Simulation summary

r2SCAN+rVV10 predicts that AuAlO2 (space group Pna21) has a magnetic moment of 0.00 μB/formula unit.
PBEsol+SOC gives CeCo₂Ga₂ (space group I4/mmm) a magnetic moment of 0.01 μB/formula unit.
LAK gives Be₂₂Al₃Si₂₄P₄₇ (space group P2) a magnetic moment of 0.00 μB/formula unit.
r2SCAN+U predicts that Ca₂Ti₅O₉ (space group P-1) has a magnetic moment of 0.00 μB/formula unit.
WC gives Co₂AgCu (space group P-6m2) (remark: another spin order may be lower) a magnetic moment of 3.43 μB/formula unit.
r2SCAN+rVV10 predicts that AlIrI₂Br₄ (space group C2/c) has a magnetic moment of 0.00 μB/formula unit.
r2SCAN+rVV10 gives SbTe₅ (space group P2/m) a magnetic moment of 0.00 μB/formula unit.
r2SCAN gives Zr₂N₂Se (space group P6₃/mmc) a magnetic moment of 0.00 μB/formula unit.
r2SCAN gives tetragonal cadmium diphosphide a magnetic moment of 0.00 μB/formula unit.
r2SCAN gives CuZnBeAlTe₄ (space group I-4) a magnetic moment of 0.00 μB/formula unit.
r2SCAN predicts that Sr₃Li₂Fe₂O₅Se₂ (space group I4/mmm) (remark: another spin order may be lower) has a magnetic moment of 9.44 μB/formula unit.
LDA predicts that rhombohedral bismuth iron oxide (space group R3c) has a magnetic moment of 0.00 μB/formula unit.
SCAN predicts that Hf3CrN4 (space group P4/mmm) (remark: another spin order may be lower) has a magnetic moment of 2.85 μB/formula unit.
r2SCAN predicts that LiBaSn₂ (space group Cmcm) has a magnetic moment of 0.00 μB/formula unit.
PBE gives Nb₆Fe₇ μ phase (remark: other calculations of this phase find no net moment) a magnetic moment of 8.38 μB/formula unit.
r2SCAN predicts that Cu₃O₂(SO₄) (space group P2₁) has a magnetic moment of 0.00 μB/formula unit.
r2SCAN+U gives Na₄FeO₃ (space group Cc) a magnetic moment of 0.00 μB/formula unit.
PW91 predicts that FeCoNi₂ (space group Pmmm) (remark: another spin order may be lower) has a magnetic moment of 5.66 μB/formula unit.
r2SCAN gives Sc₄ZrN₅ (space group Immm) a magnetic moment of 0.00 μB/formula unit.
r2SCAN+U predicts that La16CuNi7O32 (space group P-1) (remark: the magnetic order is undecided) has a magnetic moment of 1.00 μB/formula unit.
r2SCAN predicts that strontium metaphosphate (SrP₂O₆) (space group Cc) has a magnetic moment of 0.00 μB/formula unit.
r2SCAN+rVV10 gives KCaP (space group P63/mmc) a magnetic moment of 0.00 μB/formula unit.
r2SCAN gives Ba₃CaGa₃ (space group P6₃/mmc) a magnetic moment of 0.00 μB/formula unit.
PBEsol gives Li₂MgNi₂ (space group R-3m) a magnetic moment of 0.00 μB/formula unit.